First-principles data

Task: estimate the PET-MAD-S 1.6+D3(BJ) (machine-learned potential) result for AlSiS3 (C2/m) (remark: doubtful: it relaxed to a cell whose proportions differ from the given one's by over 8%).
Answer: volume of the unit cell (Z = 4) 392.8 Å³ and volume per atom 19.64 Å³

Task: estimate the r²SCAN result for SrPd2Ga2 (I4/mmm).
Answer: volume of the unit cell (Z = 2) 201.9 Å³

Task: estimate the PBEsol+D3(BJ) result for PbP (P-3m1).
Answer: volume of the unit cell 88.68 Å³ and number of formula units Z 2

Task: estimate the r2SCAN+rVV10 result for Zr2PON (P63mc).
Answer: volume of the unit cell 143.9 Å³ and number of formula units Z 2

Q: What does optPBE-vdW give for AuSb (P21/m)?
A: The volume of the unit cell (4 atoms) is 94.88 Å³ and the volume per atom is 23.72 Å³.

Q: What does optB88-vdW give for PdAuZn (I4mm)?
A: The volume of the unit cell is 94.07 Å³ and the number of atoms in the cell is 6.

Q: What does PET-OMat-S (machine-learned potential) give for IrPtGe (F-43m)?
A: The volume of the unit cell (12 atoms) is 197.3 Å³.

Task: estimate the GGA-PBEsol result for CaBSbO5 (P3121).
Answer: volume of the unit cell 301.6 Å³ and number of atoms in the cell 24